1. La4RuAg3 (P4/mmm): r2SCAN plasma frequency 3.55 eV, vF,rms 3.96 ×10⁵ m/s, ρ·λ 16.6 ×10⁻¹⁶ Ω m², minimum plasma frequency 2.78 eV, ħω_p (max) 3.88 eV, product of bulk resistivity and mean free path (ρ0λ) along the optimal axis 13.9 ×10⁻¹⁶ Ω m²
2. Hf3Zn3N (Fd-3m): r2SCAN ZPE-induced relative change in equilibrium volume 0.44 % of volume, average atomic volume at 300 K 15.37 A^3/atom, ρ(300 K) 11.51 g cm⁻³, bulk modulus without zero-point or thermal effects 148 GPa, bulk modulus K at T = 0 K 146 GPa, bulk modulus K at T = 300 K 142 GPa
3. Cr3B4 (Immm): LDA (remark: doubtful: it includes the strain energy of another functional's geometry) formation enthalpy -0.5 eV/atom [experiment: formation enthalpy = -281.2 kJ/mol (orthorhombic, 298 K)]
4. orthorhombic Cu2ZnSiSe4, niobium atom occupying a silicon lattice site, 1 in every 4 substituted: PBEsol calculated E_gap (HOMO-LUMO) 0.084 eV